When BiCa3O3Cl3 (Pnma) (at 300 K) is calculated with DFT-r2SCAN, the κL along a is 0.71 W/(m K), the LTC along the b-axis is 0.93 W/(m K) and the c-axis phonon thermal conductivity kph is 0.43 W/(m K). When Co2Te3O8 (C2/c) is calculated with r2SCAN+U, the mean Bader basin volume V_Bader of Co is 9.7 Å^3, the mean Bader basin volume V_Bader of Te is 19.9 Å^3 and the mean Bader basin volume V_Bader of O is 14.0 Å^3. We ran DFT-r2SCAN on Lu6P3TeSe2 (C2/m) (remark: without LO-TO splitting) and found that its highest-frequency Γ mode without LO–TO splitting is 344 1/cm. When SnAg3P7 (P2_1/m) is calculated with r2SCAN with spin–orbit coupling (remark: The undoped crystal's own electrons and holes change the coefficient by 10 μV/K or more up to 10¹⁸ per cm³ at 600 K and up to 10¹⁹ at 900 K, and the second set's often at heavier doping and lower temperature too. Those values hang on the gap, and on giving electrons and holes the same relaxation time. r2SCAN usually makes a gap too narrow. HSE06 gives these bands a gap of 1.09 eV), the σ/τ (undoped, 600 K) is 0.0082 ×10¹⁸ per Ω m s and the σ/τ (undoped, 900 K) is 0.15 ×10¹⁸ per Ω m s. When SnPb2S3 (Pmmn) is calculated with rMS-RPBEl, the volume per atom is 27 A^3/atom. We ran DFT-r2SCAN on the (100) surface of Ba2TiSe4 (I4/mmm) (12.3 Å film) (remark: doubtful: the gap is so narrow that the bands may be crossed or inverted) and found that its calculated energy band gap is 0.1 eV. When VMo2WC4 (Pmm2) is calculated with LDA+SOC, the electronic density of states near the Fermi level (within about 0.2 eV) is 0.450 states/eV per atom. We ran DFT-HSE06 on BaPdO2 (Cmcm) and found that its calculated direct band gap is 2.61 eV and its calculated Eg (with SOC) is 2.42 eV. We ran DFT-HSE06 on the complex formed by a lanthanum-on-aluminum substitution and a carbon-on-aluminum substitution in alpha-aluminium oxide (remark: C_Al–La_Al(-5) can rearrange into a lower defect; C_Al–La_Al(-5) has rearranged away from the named sites; the host may rearrange around C_Al–La_Al(-5); C_Al–La_Al(-5) may not be converged; the host may rearrange around C_Al(-3)) and found that its pairing energy (> 0 is attractive) for EF at the CBM is 3.89 eV. We ran DFT-r2SCAN on Ga2Bi2BaO7 (C2) and found that its largest component of the Pockels tensor is 3.51 pm/V, its max. electro-optic FOM (n³r) is 26.7 pm/V and its largest electro-optic n³r normalised to the permittivity along the field is 2.53 pm/V. We ran DFT-r2SCAN on Al7GaO12 (R-3) (at 600 K) and found that its κL along a is 8.8 W/(m K), its LTC along the b-axis is 8.8 W/(m K) and its c-axis phonon thermal conductivity kph is 9.5 W/(m K). We ran r2SCAN with the coupling to phonons on Tl4Er3 (R-3) and found that its Sommerfeld constant γ from r2SCAN is 19.54 mJ/(mol K²).